- Na2O2Zn (space group I4/mmm, tetragonal): PBEsol long-wavelength refractive index (mean over directions) 1.813
- ordered Mg0.5Cd0.25Zn0.25Se (space group P-4m2, tetragonal): PBEsol long-wavelength refractive index (mean over directions) 2.445